Simulation summary

Compound	Space group	Theory	Result	measured
rhombohedral LuCmO3	No. 148	DFT-r2SCAN	ρ_calc 10.53 g cm⁻³; energy above the lowest-energy combination of other phases 53 meV per atom; cohesive energy 6.96 eV/atom	-
hexagonal Ac2Al3La	No. 194	DFT-r2SCAN	ρ_calc 6.24 g cm⁻³; cohesive energy 3.93 eV/atom; N(E_F) 0.904 per eV per atom	-
tetragonal BrK3MnTe4	No. 140	DFT-PBE	ρ_calc 3.40 g cm⁻³; energy above the lowest-energy combination of other phases 157 meV per atom; cohesive energy 2.65 eV/atom	-
tetragonal Ag3La3Pd2Y4	No. 123	DFT-r2SCAN	ρ_calc 7.06 g cm⁻³; cohesive energy 4.19 eV/atom	-
tetragonal AuCs2F6Li	No. 123	DFT-r2SCAN	ρ_calc 5.62 g cm⁻³; energy above the lowest-energy combination of other phases 106 meV per atom; cohesive energy 3.44 eV/atom	-
VSbO4	C2/c	r²SCAN+rVV10	ρ_calc 5.12 g cm⁻³; energy above the lowest-energy combination of other phases 87 meV per atom; cohesive energy 5.24 eV/atom	VSbO4 (P42/mnm): density = 5980 kg/m³, or 5.98 g/cm³
tetragonal CsRbSe	No. 129	r²SCAN+rVV10	ρ_calc 3.63 g cm⁻³; energy above the lowest-energy combination of other phases 12 meV per atom; cohesive energy 2.72 eV/atom	-
tetragonal ordered Mg0.5Zn0.5S	No. 122	DFT-r2SCAN	ρ_calc 3.03 g cm⁻³; energy above the lowest-energy combination of other phases 26 meV per atom; cohesive energy 3.58 eV/atom	-
triclinic CsHO7S2	No. 2	DFT-r2SCAN	ρ_calc 2.91 g cm⁻³; energy above the lowest-energy combination of other phases -13 meV per atom; cohesive energy 4.14 eV/atom	-
monoclinic CrCuO5P	No. 15	r²SCAN+U	ρ_calc 4.47 g cm⁻³; energy above the lowest-energy combination of other phases 0 meV per atom	-
cubic Nb3Zr	No. 225	DFT-r2SCAN	ρ_calc 8.07 g cm⁻³; energy above the lowest-energy combination of other phases 94 meV per atom; cohesive energy 6.15 eV/atom; N(E_F) 1.74 per eV per atom	-
orthorhombic BaTl2	No. 74	DFT-r2SCAN	ρ_calc 8.80 g cm⁻³; cohesive energy 2.57 eV/atom; N(E_F) 0.26 per eV per atom	-
Ba2N	P-3m1	r²SCAN+rVV10	ρ_calc 4.62 g cm⁻³; cohesive energy 3.72 eV/atom; N(E_F) 0.60 per eV per atom	-
orthorhombic AlScZn	No. 74	DFT-r2SCAN	ρ_calc 4.42 g cm⁻³; cohesive energy 3.50 eV/atom; N(E_F) 0.73 per eV per atom	-
rhombohedral AsH6Li	No. 148	DFT-r2SCAN	ρ_calc 2.123 g cm⁻³; average nearest-neighbour interatomic distance 1.647 angstrom; unit-cell parameter a 4.409 angstrom; c-axis lattice parameter 12.25 angstrom; d_avg (H site to first-shell neighbours) 1.606 angstrom	-
orthorhombic LiPo3Sr	No. 63	r²SCAN+rVV10	ρ_calc 7.34 g cm⁻³; energy above the lowest-energy combination of other phases 40 meV per atom; cohesive energy 3.15 eV/atom; N(E_F) 0.14 per eV per atom	-
monoclinic KO8W2Y	No. 15	DFT-r2SCAN	ρ_calc 6.56 g cm⁻³; energy above the lowest-energy combination of other phases -44 meV per atom; cohesive energy 6.42 eV/atom	density = 6.565 g/cm³ (single crystal)
rhombohedral Au5Pd2Sc3Zn4	No. 166	DFT-r2SCAN	ρ_calc 11.34 g cm⁻³; energy above the lowest-energy combination of other phases 77 meV per atom; cohesive energy 3.71 eV/atom; N(E_F) 0.40 per eV per atom	-
rhombohedral Co17Zr2	No. 166	DFT-r2SCAN	ρ_calc 8.59 g cm⁻³; cohesive energy 4.90 eV/atom; N(E_F) 0.76 per eV per atom	-
tetragonal Cu2Ge2Sm	No. 139	DFT-PBE	ρ_calc 8.02 g cm⁻³; N(E_F) 0.25 per eV per atom	-
tetragonal DyGe2Ni2	No. 139	DFT-r2SCAN	ρ_calc 8.94 g cm⁻³; energy above the lowest-energy combination of other phases -43 meV per atom; N(E_F) 0.60 per eV per atom	-
Cs2NiP	P-3m1	r²SCAN+rVV10	ρ_calc 4.48 g cm⁻³; cohesive energy 2.85 eV/atom; N(E_F) 0.40 per eV per atom	-
YCoRuSi2	I-4m2	DFT-r2SCAN	ρ_calc 6.52 g cm⁻³; energy above the lowest-energy combination of other phases 5 meV per atom; cohesive energy 5.76 eV/atom; N(E_F) 0.37 per eV per atom	-
Rh2Pt7B	R3m	DFT-PBE	ρ_calc 18.17 g cm⁻³; energy above the lowest-energy combination of other phases -1 meV per atom; cohesive energy 5.73 eV/atom; N(E_F) 1.71 per eV per atom	-